PBE predicts that K4AuTlSn3 in Cc has a net moment of 0.00 μB/formula unit. HSE06 predicts that SmBO3 in Pnma (remark: 4f moments left out) has a net moment of 0.00 μB/formula unit. r2SCAN+U gives orthorhombic PtWO4 in Cmmm, #65 a net moment of 0.00 μB/formula unit. LDA gives rhombohedral PbFe2ZrO6 in R3, #146 a net moment of 0.00 μB/formula unit. r2SCAN+rVV10 gives tetragonal LiBiO2 in P4/nmm, #129 a net moment of 0.00 μB/formula unit. r²SCAN predicts that Hf2TaW2C5 in I4/mmm has a net moment of 0.00 μB/formula unit. r2SCANh gives tetragonal Sr24Ge7O36(CO4) in I-4m2, #119 a net moment of 0.00 μB/formula unit. r2SCAN+rVV10 gives MnHf3Se7 in Pnma a net moment of 0.00 μB/formula unit. r2SCAN+rVV10 gives trigonal LiLaPo2 in P3m1, #156 a net moment of 0.00 μB/formula unit. r²SCAN gives orthorhombic Zr3Co2Sn3 in Cmcm, #63 a net moment of 0.00 μB/formula unit. r²SCAN gives hexagonal Zr2Fe3Ge in P63/mmc, #194 a net moment of 4.58 μB/formula unit. AM05 predicts that A15 V3Al (remark: other calculations of this phase find no net moment) has a net moment of 0.82 μB/formula unit.